Calculated properties

| Formula | Symmetry | Functional | Remark | Total magnetic moment [μB per formula unit] |
|---|---|---|---|---|
| CoPb2S4Zn | P4/mmm, tetragonal | PBE+U | doubtful; another spin order may be lower | 1.16 |
| stannite CoCu2S4Si | - | DFT (PBE) | not the ground state | 3.00 |
| CuKNb2S4 | R3m, rhombohedral | DFT (r2SCAN) | - | 0.00 |
| Cs2NaNi3RhTe6 | R-3m | r2SCAN+rVV10 | - | 0.00 |
| BaMn2O4 | P21/m | r2SCAN+U+rVV10 | - | 0.00 |
| C2N2TiW3 | P3m1, trigonal | AM05 | - | 0.00 |
| U2NiAgSn2 | P-6m2 | AM05 | another spin order may be lower | 4.96 |
| TlAg6Se3 | P63/m | DFT (PBE) | - | 0.00 |
| Ag2CdS3SeSn | Cm, monoclinic | r2SCAN+rVV10 | - | 0.00 |
| CrW7 | Im-3m, cubic | revTPSS | - | 0.00 |
| F6PuRb3 | C2, monoclinic | r2SCAN+U | - | 5.0 |
| Nb5B6 | Cmmm | r2SCAN+rVV10 | - | 0.00 |
| IrO16Zn7 | P1, triclinic | DFT (r2SCAN) | - | 0.00 |
| post-perovskite Fe2O3 | Cmcm, orthorhombic | r2SCAN+U | - | 0.00 |
| CMn2NdSi | Cmcm, orthorhombic | DFT (PBE) | 4f moments left out | 2.82 |
| CoFe7Ni5Pd | P4mm, tetragonal | WC | another spin order may be lower | 22.93 |
| Ge3NiTm4 | Cm, monoclinic | DFT (PBE) | 4f moments left out | 0.00 |
| Nb2O8Pu | C2/m, monoclinic | DFT (r2SCAN) | - | 2.00 |
| CuI6Ni2 | C2/m, monoclinic | DFT (PBE) | not the ground state | 3.46 |
| Al9Ti2Y3 | Immm, orthorhombic | DFT (r2SCAN) | - | 0.00 |
| Ca4Fe7Mn2O17 | P1, triclinic | PBE+U | another spin order may be lower | 15.99 |
| HgMnSe2 | P3m1, trigonal | DFT (PBE) | other calculations of this phase find no net moment | 4.99 |
| BFeMg2O5 ludwigite | - | hybrid DFT (HSE06) | the magnetic order is undecided | 0.00 |
| CsHf7O16Sc | P1, triclinic | r2SCAN0 | - | 0.00 |
| RbSe2Tl | I4/mcm, tetragonal | HSEsol | - | 0.00 |
| Al2Co2HfIr2Re | P-4m2, tetragonal | SOGGA | another spin order may be lower | 0.73 |
| As3CoLa2Rh4 | P-4m2, tetragonal | DFT (r2SCAN) | another spin order may be lower | 2.23 |
| Sr2ZrCl8 | P-1 | r2SCAN+rVV10 | - | 0.00 |
| Br4SbZn | P-42c, tetragonal | r2SCAN+rVV10 | - | 0.00 |
| CuO12V5 | C2/m, monoclinic | DFT (r2SCAN) | - | 2.00 |
| CuO6Pb2Re | P-1, triclinic | DFT (r2SCAN) | - | 0.00 |
| F6MgPb | R-3, rhombohedral | DFT (PBE) | - | 0.00 |